DFT results

crystal	symmetry	method	result
Gd3Pd4Si4	Immm	r2SCAN meta-GGA	unit-cell volume 415.8 Å³; number of atoms in the cell 22
CdIn2S4	Ama2	r2SCAN meta-GGA	unit cell volume (Z = 4) 735.0 Å³